r2SCAN meta-GGA run on Ca3Al3SbSi2O14 (P321), 300 K finished: median free path of the heat carriers = 2.0 nm, median velocity of the phonons responsible for heat conduction = 2.2 km s⁻¹, median phonon lifetime (heat-carrying modes) = 0.97 ps
r2SCAN+rVV10 run on Bi2Zn2Mn3In4Te8 (C2) finished: ΔE_f = -0.36 eV atom⁻¹
r2SCAN meta-GGA run on ordered CuGaTe0.5Se1.5 (C2) finished: electric field gradient V_zz at Cu = 0.93 ×10²¹ V/m², copper electric field gradient (EFG) asymmetry parameter = 0.15, Cu NQCC (absolute value) = 4.95 MHz, highest-frequency Cu NQR line = 2.48 MHz, electric field gradient V_zz at Ga = 0.61 ×10²¹ V/m², gallium electric field gradient (EFG) asymmetry parameter = 0.86
r2SCAN+rVV10 run on Rh(001) on a CeO2(111) (fluorite structure) substrate (remark: this method failed a lab check: a work of adhesion's change between two substrates) finished: interfacial work of separation = 1.90 J/m², metal–substrate work of adhesion W_a (not exceeding 2σ_metal) = 1.90 J/m², wetting angle θ = 113 °
r2SCAN meta-GGA run on NpRu2RhB2 (Cmmm) finished: ε_1 at 633 nm = 1.6, imaginary dielectric function ε_2(633 nm) = 24
r2SCAN meta-GGA run on Ba2SrRhO6 (C2/m) finished: ΔE to next VB (same spin) = 0.01 eV
r2SCAN meta-GGA run on lithium aluminum chloride (P21/c) finished: electron effective mass at 9° from the normal to the bc plane = 0.45 m0, electron mass 9° off the c-axis = 0.53 m0, electron effective mass m_e* along the b direction = 0.55 m0
r2SCAN+rVV10 run on Li2SrNpBr8 (P-1) finished: Np magnetic moment = 2.97 μB
r2SCAN+rVV10 run on UI3Cl (C2/m) finished: n(U 6d) per atom summed over filled states = 2.3, n(U 5f) per atom summed over filled states = 2.9, occupied U 5f band center relative to the valence band maximum = -0.64 eV, n(I 5p) per atom summed over filled states = 5.1, occupied I 5p band center relative to the valence band maximum = -1.93 eV, n(Cl 3p) per atom summed over filled states = 5.2
r2SCAN meta-GGA run on Y4Ni3Pd (Pm) finished: average Y Bader charge = 1.53 e, average Ni Bader charge = -1.47 e, average Pd Bader charge = -1.71 e
r2SCAN meta-GGA run on thallium zinc phosphate (P21) finished: powder SHG coefficient = 1.27 pm/V, maximum second-order NLO coefficient d for co-polarized fundamental and SH waves = 2.62 pm/V, Miller's rule coefficient Δ = 0.108 pm/V
r2SCAN meta-GGA run on Y3AgGa2 (P4/mmm) finished: d_NN(Y–Ga) = 3.07 angstrom, d_NN(Y–Ag) = 3.13 angstrom
HSE06 hybrid DFT run on TaWMo2 (Cmmm) (remark: without LO-TO splitting) finished: highest optical phonon frequency at Γ = 243 1/cm
r2SCAN meta-GGA run on Sc2NiAu (Fm-3m) finished: ΔE_f = -0.62 eV atom⁻¹
r2SCAN+U run on Sr2VF7 (P21/c) finished: magnetic moment per atom = 0.20 μ_B/atom
r2SCAN+U run on CaEu2Cu2O6 (C2/c) finished: D(E_F) = 0.18 per eV per atom
r2SCAN meta-GGA run on Ir0.25Pb0.75O2 (P42/mnm), statistically disordered mixed crystal finished: V/N = 13.3 Å³ per atom
r2SCAN meta-GGA run on C15 YIr2 (Fd-3m), neutral iridium-site vacancy, Ir-rich chemical potentials finished: energy of formation = 2.41 eV
GLLB-SC run on 1T-hafnium diselenide (P-3m1), uniaxial strain ε = +1.5% along [0001] finished: calculated VBM–CBM gap = 1.17 eV; vs experiment: HfSe2 (P-3m1): band gap 1.13 eV (n-type)
r2SCAN meta-GGA run on Fe2UO6 (P-31m) finished: spin-spiral energy gain over the lowest collinear state = 0.0 meV per magnetic atom, spin-spiral rotation angle per unit length = 0 ° per nm, deviation from collinearity of the nearest mutually rotated spins in the spin spiral = 0.00 °, fraction of the spin-twist energy cost canceled by competing exchange interactions = 35 %
r2SCAN+rVV10 run on ordered In0.5Al0.5PSe4 (P222) finished: E_hull = 81 meV per atom, atomization energy per atom = 3.27 eV atom⁻¹, mass density = 3.86 g/cm^3
r2SCAN+U run on LuWO4 (P2/c), (001)-oriented surface, top layer half a plane of O, then half a plane of O and O, from the bulk band edges finished: surface electron affinity (EA) = 3.84 eV
DFT-LDA run on Y8PtSe3S4 (R-3m) finished: density of electronic states g(E) within roughly 0.4 eV on either side of the Fermi level = 0.493 states/eV per atom
r2SCAN meta-GGA run on RbNpTaO6 (Imma) finished: electron effective mass = 3.80 m0
r2SCAN meta-GGA run on Sc6Ge2SiS3 (C2/m) finished: average QTAIM atomic volume of Sc = 11.1 Å^3, average QTAIM atomic volume of Ge = 29.2 Å^3, average QTAIM atomic volume of Si = 29.1 Å^3, average QTAIM atomic volume of S = 26.2 Å^3
r2SCAN meta-GGA run on KV2TeO8 (C2/m) finished: average QTAIM atomic volume of K = 20.7 Å^3, average QTAIM atomic volume of V = 7.9 Å^3, average QTAIM atomic volume of Te = 9.9 Å^3, average QTAIM atomic volume of O = 17.4 Å^3
r2SCAN+rVV10 run on C5H5NS (P21/c) finished: n(C 2p) per atom summed over filled states = 2.7, occupied C 2p band center relative to the valence band maximum = -5.55 eV, n(H 1s) per atom summed over filled states = 0.6, occupied H 1s band center relative to the valence band maximum = -6.90 eV, n(N 2p) per atom summed over filled states = 3.2, occupied N 2p band center relative to the valence band maximum = -6.87 eV
rev-vdW-DF2 run on ordered In0.5Ga0.5Se, atomically thin sheet, 2L, parallel, top-layer Se over bottom-layer Ga finished: interlayer binding energy E_b of the two sheets = 0.243 J/m²
r2SCAN meta-GGA run on Ba2MgPd3As4 (P-4m2) finished: ε_1 at 633 nm = -1.6, imaginary dielectric function ε_2(633 nm) = 5.2
r2SCAN meta-GGA run on Ru2MnAl (Fm-3m), (110)-oriented surface, top layer Ru2MnAl, then Ru2MnAl finished: local magnetic moment of the topmost Mn atoms = 3.62 μB
r2SCAN with HSE06 band edges run on Ca2PdO4 (Pbam), neodymium on the calcium site (remark: further charges may be stable) finished: non-4f unpaired-electron count for net charge +1 = 0.00, non-4f unpaired-electron count for net charge 0 = 1
PBEsol+DMFT run on ScAgCr2O8 (I-4m2), neutral oxygen-site vacancy (2-fold site), simulation box of 36 atoms finished: largest paramagnetic-state d-shell local moment at long times = 1.505 μB, max. instantaneous d moment = 2.101 μB